DFT results

r²SCAN+rVV10 predicts that Br₈NpTlZn₂ (R3̄, rhombohedral) has a splitting between the top valence band and the next same-spin band of 0.08 eV and an E_VBM − E_VBM(opposite spin) of 0.95 eV. a hydrogen-like model (on r²SCAN's band mass) predicts that F_O in anatase O₂Ti (I4₁/amd, tetragonal) (remark: a hydrogen-like estimate) has a donor level below the CBM of 0.00 eV and an energy separation between the deepest defect level and the nearest band edge of 0.00 eV.